Computed values

With r2SCAN+U, we obtain for FrNiGaF6 (#74) a Neel temperature of 11 K, a T_ord (mean field) of 36 K, a Curie–Weiss θ of -36 K, a spin wave (SW) bandwidth WSW of 9.2 meV, a spin-wave velocity vsw (maximum) of 5.0 km/s and a minimum magnon velocity v_min of 1.2 km/s.